Computed values

Compound & Symmetry & Case & Method & Lattice thermal conductivity (a) [W/(m K)] & Lattice thermal conductivity (b) [W/(m K)] & Lattice thermal conductivity (c) [W/(m K)] \\
\hline
SmF$_3$ & Pnma & T = 600 K & r2SCAN & 2.6 & 2.6 & 2.0 \\